DFT results

formula  symmetry  functional  result
PtAu  No. 123  GGA-PBEsol  mean linear expansion coefficient α at room temperature 10.61 ppm/K; mode-averaged Grüneisen parameter at room temperature 2.793; Cp (300 K) 51.14 J/(mol K); third-law entropy at 298.15 K 87.36 J/(mol K)
Ti₂Ag  No. 139  PET-OMAD-S (machine-learned potential)  frequency of the lowest Γ-point optical mode (negative values denote imaginary frequencies) 117.3 cm-1; mean linear expansion coefficient α at room temperature 11.38 ppm/K; mode-averaged Grüneisen parameter at room temperature 1.491; Cp (300 K) 71.25 J/(mol K); third-law entropy at 298.15 K 97.98 J/(mol K)